{"formula": "MgAl10O16", "sg": "No. 160", "case": "at 300 K", "xc": "r²SCAN", "cubic forces at classical thermal displacements percent of harmonic": 11, "four phonon percent of heat carrying phonons scattering": 2, "tunnelling percent of conductivity": 6}
{"formula": "KCrSnS4", "sg": "No. 6", "case": "at 300 K", "xc": "r²SCAN", "cubic forces at classical thermal displacements percent of harmonic": 17, "four phonon percent of heat carrying phonons scattering": 12, "tunnelling percent of conductivity": 4}
{"formula": "rock-salt MnTe", "sg": "Fm-3m", "case": "at 300 K", "xc": "r²SCAN+rVV10", "cubic forces at classical thermal displacements percent of harmonic": 28, "four phonon percent of heat carrying phonons scattering": 17, "tunnelling percent of conductivity": 4}
{"formula": "LiOH·H2O", "sg": "No. 12", "case": "at 300 K", "xc": "r²SCAN+rVV10", "cubic forces at classical thermal displacements percent of harmonic": 24}